{"formula": "intermetallic Mg₄Zr₄ZnCd", "sg": "No. 65", "xc": "DFT-PBEsol", "density of states within about 0.4 eV of the Fermi energy [states/eV per atom]": 0.811, "maximum zone-centre vibrational frequency of the computational cell [1/cm]": 269.5, "mixing energy relative to Mg₂Zr₂Zn and Mg₂Zr₂Cd in the I4/mmm structure [meV/atom]": 13.71}
{"formula": "SrRu₂GeAs", "sg": "No. 42", "case": "Fmm2-ordered", "xc": "rSCAN", "remark": "doubtful: it includes the strain energy of another functional's geometry", "formation energy per atom [eV atom⁻¹]": -0.66}
{"formula": "intermetallic TiSn", "sg": "No. 62", "xc": "PBEsol+DMFT", "maximum dynamically screened moment of a d shell in the paramagnetic state [Bohr magnetons]": 0.131, "maximum instantaneous local moment of a d shell [Bohr magnetons]": 1.696, "quasiparticle mass renormalization": 1.224}
{"formula": "zinc mercury telluride (ZnHgTe₂)", "sg": "No. 156", "xc": "PET-OMAD-S (machine-learned potential)", "formation energy per atom [eV atom⁻¹]": -0.25}
{"formula": "potassium sodium copper selenide (KNaCu₂Se₂)", "sg": "No. 164", "xc": "DFT-PBEsol", "elastic constant C44 [GPa]": 16.00, "ν_H": 0.257, "longitudinal wave speed c_L in a polycrystal [km s⁻¹]": 4.097, "polycrystalline transverse sound velocity [km s⁻¹]": 2.343, "elastic-constant Debye temperature T_D [K]": 278.5}
{"formula": "sinnerite (Cu₆As₄S₉)", "case": "Cuᵢ", "xc": "r²SCAN with HSE06 band edges", "(−1/+1) thermodynamic transition level above the valence band edge [eV]": 0.52, "(−1/+1) thermodynamic transition level below the conduction band edge [eV]": 0.59}
{"formula": "Zr6Zn4InSn", "sg": "I4/mmm", "xc": "DFT-r2SCAN", "formation energy per atom [eV atom⁻¹]": -0.34}
{"formula": "cubic barium metastannate", "sg": "No. 221", "case": "V_O", "xc": "r²SCAN with HSE06 band edges", "remark": "further charges may be stable", "unpaired-electron count n_unp at a net charge of +2": 0.00, "unpaired-electron count n_unp at a net charge of +1": 1, "unpaired-electron count n_unp at a net charge of 0": 0.00}
{"formula": "gallium phosphide (110) covered by hafnium disilicide", "xc": "r²SCAN with HSE06 band edges", "remark": "this method failed a lab check: a barrier's change between two contacts on one III–V crystal; this method failed a lab check: a barrier's change between two nitrides or other such compounds on Si or Ge", "Schottky barrier to the conduction band [eV]": 1.06, "Schottky barrier to the valence band [eV]": 1.18}
{"formula": "intermetallic NbRuNiAl", "sg": "No. 119", "case": "at a pressure of 4 GPa", "xc": "DFT-PBEsol", "theoretical VBM–CBM gap [eV]": 0.00}
{"formula": "magnesium manganese hafnium oxide (MgMnHfO₄)", "sg": "No. 91", "xc": "r²SCAN+U", "elastic shear modulus [GPa]": 62, "Young's modulus [GPa]": 163}
{"formula": "Ba₆N₃ClF₂", "sg": "No. 164", "xc": "DFT-HSE06", "theoretical VBM–CBM gap [eV]": 1.85}
{"formula": "intermetallic ZrCoZnAl", "sg": "No. 216", "xc": "DFT-r2SCAN", "optical dielectric constant (real part, 633 nm)": 6.6, "imaginary part of the dielectric constant at a wavelength of 633 nm": 20}
{"formula": "amorphous MgAl2O4", "case": "Y on Al's site, mean over sites, Fermi level at the valence band's top, against hcp Y and fcc Al", "xc": "DFT-r2SCAN", "remark": "the same calculation in HSE06 failed its lab check; a learned potential made the glass", "E_form for charge state +1 [eV]": -0.20, "E_form for charge state 0 [eV]": -0.18, "E_form for charge state -1 [eV]": 4.42}
{"formula": "Ba3CaSb2O9", "sg": "P-3m1", "xc": "DFT-r2SCAN", "energy above the convex hull [meV/atom]": 7, "cohesive energy [eV atom⁻¹]": 5.17, "density [g cm⁻³]": 6.37, "ΔE_f with SOC [eV atom⁻¹]": -2.575}
{"formula": "RuSi₄P₄", "sg": "No. 1", "xc": "DFT-r2SCAN", "TDDFT absorption depth at 30.4 nm [nm]": 93.0, "TDDFT absorption depth at 58.4 nm [nm]": 24.8, "TDDFT reflectance at 30.4 nm [%]": 0.32, "TDDFT reflectance at 58.4 nm [%]": 15.7, "ratio of the absorption depth at 30.4 nm to that at 58.4 nm": 3.7}